Simulation summary

At the DFT-r2SCAN level, CaCuSn2 [Immm] shows a unit-cell volume of 755.8 Å³ and a number of atoms in the cell of 32.
At the rev-vdW-DF2 level, orthorhombic CuNiO₄ [Amm2] shows a unit-cell volume of 110.3 Å³ and a number of formula units Z of 2.
According to DFT-PBE, scheelite strontium tungsten oxide [I4₁/a] has a unit-cell volume of 365.3 Å³ and a number of atoms in the cell of 24.
At the r2SCAN+D4 level, triclinic P₂HCl₂F₃ [P1] shows a unit-cell volume (Z = 1) of 163.8 Å³.
According to MACE-MPA-0 (machine-learned potential), Sc4SnBi [Imma] has a unit-cell volume of 584.2 Å³ and a number of formula units Z of 4.
At the r2SCAN+U level, Cu3CdTc4O12 [Im-3] shows a unit-cell volume (Z = 2) of 421.2 Å³ and a volume per atom of 10.53 Å³.
According to DFT-HSE06, rhombohedral MgSc₂O₄ [R3m] has a unit-cell volume (hexagonal axes, 21 atoms) of 255.9 Å³.
According to DFT-HSE06, cubic trilithium bismuthide [Fm3̄m] has a unit-cell volume (Z = 4) of 295.8 Å³.
According to PBEsol+U, rhombohedral Ti₃S [R3̄c] has a unit-cell volume (hexagonal axes, Z = 6) of 423.4 Å³.
According to r2SCAN+rVV10, monoclinic Ta₂Cu₃Tl₃S₈ [C2] has a unit-cell volume (32 atoms) of 762.9 Å³.
At the DFT-r2SCAN level, tetragonal Fe₄Sc₄Ge₇ [I4/mmm] shows a unit-cell volume (60 atoms) of 942.6 Å³.
At the SCAN level, hexagonal diamond elemental silicon shows a unit-cell volume (4 atoms) of 79.94 Å³.
According to PET-OMAD-S (machine-learned potential), trigonal Al₃CuPt [P3m1] has a unit-cell volume of 76.52 Å³, a number of formula units Z of 1 and a volume per atom of 15.30 Å³.
According to MACE-MPA-0 (machine-learned potential), 14H-carborundum has a unit-cell volume of 295.8 Å³, a number of atoms in the cell of 28 and a volume per atom of 10.56 Å³.
According to DFT-HSE06, monoclinic CaNb₂O₆ (calcium metaniobate) [C2/m] has a unit-cell volume of 247.9 Å³ and a number of formula units Z of 2.
According to MACE-MPA-0 (machine-learned potential), Ba2TiPbO6 [Amm2] has a unit-cell volume of 305.7 Å³ and a number of formula units Z of 2.
According to DFT-r2SCAN, hexagonal AuScGe [P6₃mc] has a unit-cell volume of 111.9 Å³ and a number of formula units Z of 2.
At the DFT-r2SCAN level, rhombohedral RuTlF₆ [R3̄] shows a unit-cell volume (hexagonal axes) of 373.0 Å³ and a number of formula units Z of 3.
At the PBE+D3(BJ) level, BAlN2 [P-4m2] shows a unit-cell volume of 32.18 Å³ and a number of atoms in the cell of 4.
According to DFT (LDA), rock-salt InP [Fm-3m] has a unit-cell volume of 159.9 Å³ and a number of atoms in the cell of 8.
According to r2SCAN+rVV10, half-Heusler BiCoHf has a unit-cell volume (Z = 4) of 229.6 Å³.
According to LAK, tetragonal IrO₂ (iridium(IV) oxide) [P4₂/mnm] has a unit-cell volume (6 atoms) of 65.70 Å³.
At the DFT-PBE level, monoclinic SnFeF₅ [P2₁] shows a unit-cell volume of 247.2 Å³ and a number of atoms in the cell of 14.
According to MACE-MPA-0 (machine-learned potential), rhombohedral AlAu₃ [R3̄m] has a unit-cell volume (hexagonal axes, 12 atoms) of 213.8 Å³.